Computed values

Na2LiBN2 [I4/mmm] | hybrid DFT (HSE06) | total spin moment 0.00 μB/formula unit
BaYMg<sub>2</sub> [P4/mmm] | DFT (r2SCAN) | total spin moment 0.3 μB per formula unit
Ta<sub>4</sub>Mn<sub>3</sub>Fe [Pmmm] | DFT (PBEsol) | magnetic moment 0.52 μB per formula unit
ScNiPH [P3m1] | DFT (r2SCAN) | total magnetic moment 0.00 μB/formula unit